Calculated properties

| formula | space group | case | functional | result |
|---|---|---|---|---|
| titanium vanadium indium carbide (TiVInC) | P$\bar{3}$m1 | (10$\bar{1}$0) face, outermost layer In (out of TiVIn), subsurface TiV (out of TiVIn) and 2 C | r2SCAN meta-GGA | outer atoms move out from slab middle (In) 0.02 Å |
| magnesium mercury zinc telluride (MgHg$_{2}$Zn$_{3}$Te$_{6}$) | P3m1 | - | optPBE-vdW | formation energy -0.38 eV per atom |
| zinc silicide (Zn$_{2}$Si) | R$\bar{3}$m | - | HSE06 hybrid DFT | density of states within about 0.2 eV of the Fermi level 0.260 states/eV per atom |
| ordered Ga$_{0.5}$Al$_{0.5}$As$_{0.75}$Sb$_{0.25}$ | P3m1 | - | rSCAN | volume 24.3 Å³ per atom |